Computed values

orthorhombic Pb4SeS2Te in Pmmm
functional: optB88-vdW
unit cell volume: 248.8 Å³
number of formula units Z: 1

orthorhombic Cu3PSe4 in Pmn2_1
functional: SevenNet-l3i5 (machine-learned potential)
unit cell volume: 335.8 Å³
number of atoms in the cell: 16
volume per atom: 20.99 Å³

monoclinic Mn3Co2IrSi6 in C2/m
functional: r2SCAN+rVV10
unit cell volume (Z = 2): 259.8 Å³
volume per atom: 10.82 Å³

triclinic Sr8ScV3O16 in P-1
functional: r2SCAN+U
unit cell volume: 378.8 Å³
number of atoms in the cell: 28
volume per atom: 13.53 Å³